1. TiRh4Zn2Ge [P4/mmm]: DFT-r2SCAN nearest neighbours (Rh–Ge) 2.58 Å, nearest neighbours (Rh–Zn) 2.58 Å, nearest neighbours (Ti–Rh) 2.63 Å
2. HfPd5Sb [P4/mmm]: DFT-r2SCAN nearest neighbours (Pd–Sb) 2.70 Å, nearest neighbours (Hf–Pd) 2.80 Å, nearest neighbours (Pd–Pd) 2.80 Å
3. SrSc2F8 [C2/m]: DFT-r2SCAN nearest neighbours (Sc–F) 2.11 Å, nearest neighbours (Sr–F) 2.54 Å
4. Hf2Co2Cu [Immm]: DFT-r2SCAN nearest neighbours (Co–Co) 2.20 Å, nearest neighbours (Co–Cu) 2.48 Å, nearest neighbours (Hf–Co) 2.57 Å
5. Sr4RhCuZn2 [P-6m2]: r2SCAN+rVV10 nearest neighbours (Cu–Zn) 2.50 Å, nearest neighbours (Rh–Zn) 2.50 Å, nearest neighbours (Sr–Rh) 3.20 Å, nearest neighbours (Sr–Cu) 3.24 Å
6. Sr6ZnNb2O12 [C2/m]: DFT-r2SCAN nearest neighbours (Nb–O) 1.91 Å, nearest neighbours (Zn–O) 2.05 Å, nearest neighbours (Sr–O) 2.36 Å
7. V5CAs3 [P63/mcm]: DFT-r2SCAN nearest neighbours (V–C) 2.06 Å, nearest neighbours (V–As) 2.49 Å
8. MgFe4(PO4)4 [P-1]: r2SCAN+U nearest neighbours (P–O) 1.50 Å, nearest neighbours (Fe–O) 1.86 Å, nearest neighbours (Mg–O) 2.03 Å
9. EuIr4B4 [P42/n]: DFT-r2SCAN nearest neighbours (B–B) 1.87 Å, nearest neighbours (Ir–B) 2.10 Å, nearest neighbours (Eu–B) 2.90 Å
10. Sr2Ca2BiSbO [I4mm]: r2SCAN+rVV10 nearest neighbours (Ca–O) 2.40 Å, nearest neighbours (Sr–O) 2.73 Å, nearest neighbours (Ca–Sb) 3.28 Å, nearest neighbours (Ca–Bi) 3.33 Å
11. ScVAu4 [P4/mmm]: DFT-r2SCAN nearest neighbours (Au–Au) 2.75 Å, nearest neighbours (V–Au) 2.82 Å, nearest neighbours (Sc–Au) 2.86 Å
12. MgPdGa3 [P21/c]: DFT-r2SCAN nearest neighbours (Pd–Ga) 2.56 Å, nearest neighbours (Mg–Pd) 2.68 Å
13. Yb5Ge3 [P63/mcm]: DFT-r2SCAN nearest neighbours (Yb–Ge) 2.89 Å
14. Ba6RhAu [P-31c]: DFT-r2SCAN nearest neighbours (Ba–Rh) 3.08 Å, nearest neighbours (Ba–Au) 3.31 Å
15. SrAu11Zn [C2/m]: DFT-r2SCAN nearest neighbours (Au–Zn) 2.59 Å, nearest neighbours (Au–Au) 2.76 Å, nearest neighbours (Sr–Au) 3.31 Å
16. Mg3Rh [Pmmn]: DFT-r2SCAN nearest neighbours (Mg–Mg) 2.80 Å, nearest neighbours (Mg–Rh) 2.81 Å
17. C5H4INO [P21/c]: r2SCAN+rVV10 nearest neighbours (H–N) 1.03 Å, nearest neighbours (C–H) 1.08 Å, nearest neighbours (C–O) 1.24 Å, nearest neighbours (C–N) 1.34 Å, nearest neighbours (C–C) 1.40 Å, nearest neighbours (C–I) 2.08 Å
18. cesium tin iodide (CsSnI3) [P4/mbm]: r2SCAN+rVV10 nearest neighbours (Sn–I) 3.10 Å, nearest neighbours (Cs–I) 3.92 Å
19. RhNpO4 [I41md]: r2SCAN+U nearest neighbours (Rh–O) 2.01 Å, nearest neighbours (Np–O) 2.10 Å
20. Rb3PdF6 [P21/c]: DFT-r2SCAN nearest neighbours (Pd–F) 1.96 Å, nearest neighbours (Rb–F) 2.67 Å
21. BaAuO2 [P63/mmc]: DFT-r2SCAN nearest neighbours (Au–O) 1.91 Å, nearest neighbours (Ba–O) 2.68 Å
22. Ba3HoRu2O9 [P63/mmc]: DFT-r2SCAN nearest neighbours (Ru–O) 1.93 Å, nearest neighbours (Ho–O) 2.20 Å, nearest neighbours (Ba–O) 2.85 Å
23. In2Te2S [I41md]: r2SCAN+rVV10 nearest neighbours (In–S) 2.43 Å, nearest neighbours (In–Te) 2.80 Å
24. C12H32Cl2CuN4O8 [P-1]: r2SCAN+rVV10 nearest neighbours (N–H) 1.02 Å, nearest neighbours (H–C) 1.09 Å, nearest neighbours (O–Cl) 1.45 Å, nearest neighbours (N–C) 1.48 Å, nearest neighbours (N–Cu) 1.99 Å